{"compound": "SbSeI", "space_group": "P21/m", "measured": "SbSeI (SbSI type, Pnma): band gap 1.61 eV", "method": "r2SCAN+rVV10", "calculated least direct gap [eV]": 1.43, "calculated band gap with spin-orbit coupling [eV]": 0.98}
{"compound": "CsPrS2", "space_group": "R-3m", "method": "r2SCAN+rVV10", "rms displacement at 298 K (Cs, c) [Å]": 0.115, "rms displacement at 298 K (Cs, perpendicular to c) [Å]": 0.140, "rms displacement at 298 K (Pr, c) [Å]": 0.100, "rms displacement at 298 K (Pr, perpendicular to c) [Å]": 0.086, "rms displacement at 298 K (S, c) [Å]": 0.100, "rms displacement at 298 K (S, perpendicular to c) [Å]": 0.099}
{"compound": "GaCd2AgTe4", "space_group": "I-42m, tetragonal", "system": "hole-type charge carriers", "method": "HSE06 with spin–orbit coupling", "Seebeck coefficient at 600 K (doping 1e+18 per cm³) [μV/K]": 554, "Seebeck coefficient at 600 K (doping 1e+19 per cm³) [μV/K]": 358, "Seebeck coefficient at 600 K (doping 1e+20 per cm³) [μV/K]": 178, "Seebeck coefficient at 600 K (doping 1e+21 per cm³) [μV/K]": 61}
{"compound": "ZrBi2CaO6", "space_group": "R3, rhombohedral", "method": "HSE06+BSE", "binding energy of the lowest direct exciton [eV]": 0.474, "energy of the lowest bright exciton [eV]": 4.027, "refractive index at 589 nm with excitons": 2.424}
{"compound": "AuMn", "space_group": "P4/mmm, tetragonal", "method": "r2SCAN with spin–orbit coupling", "magnetic anisotropy constant [MJ/m³]": -19.3, "magnetic anisotropy energy [meV per magnetic atom]": -4.0}
{"compound": "a-SnO2–In2O3 (75.8 mol% SnO2, 24.2 mol% In2O3)", "method": "r2SCAN+rVV10", "remark": "a learned potential made the glass", "electronic dielectric constant": 4.40, "static dielectric constant": 17.7}
{"compound": "roquesite (InCuS2)", "measured": "Debye temperature 264 K (bulk)", "method": "r2SCAN0", "Debye temperature [K]": 292}
{"compound": "a-(ZrO2)0.554(HfO2)0.316(Ta2O5)0.13", "method": "r2SCAN+rVV10", "remark": "a learned potential made the glass", "density [g/cm³]": 7.34}